According to r2SCAN, Zr6BeAs2 [P-62m] has a unit-cell volume of 175.0 Å³, a number of atoms in the cell of 9 and a volume per atom of 19.45 Å³.
According to PBEsol, Sn4Ge2Si3C3 [Cm] has a conventional cell volume of 465.1 Å³ and a number of formula units Z of 2.
According to MACE-MPA-0 (machine-learned potential), Sn2Cd4Se3Te3 [Cm] has a unit-cell volume of 672.9 Å³ and a number of atoms in the cell of 24.
At the vdW-DF3-opt1 level, 1T-TiSe2 shows a unit-cell volume (3 atoms) of 63.05 Å³.
According to r2SCAN, GaAl2N3 [Imm2] has a unit cell volume of 128.9 Å³ and a number of formula units Z of 2.
At the SCAN level, K2PbPBr [Cmmm] shows a unit cell volume of 352.3 Å³ and a number of formula units Z of 2.
At the LAK level, YPd2Sn [Fm-3m] shows a unit cell volume of 327.2 Å³ and a number of atoms in the cell of 16.
According to r2SCAN, Mn3Au5 [C2/m] has a cell volume of 268.8 Å³, a number of formula units Z of 2 and a volume per atom of 16.80 Å³.
At the SevenNet-l3i5 (machine-learned potential) level, CrIr2Ni [I-4m2] shows a volume of the conventional unit cell (8 atoms) of 104.3 Å³.
According to PBE, Li2MoO4 [I-42d] has a volume of the conventional unit cell of 363.2 Å³ and a number of atoms in the cell of 28.
At the PBEsol level, In3Ga2AsSb4 [Imm2] shows a cell volume of 616.8 Å³ and a number of formula units Z of 2.
According to PBE+U, Na2CoMnO4 [P2/c] has a volume of the conventional unit cell (16 atoms) of 170.6 Å³.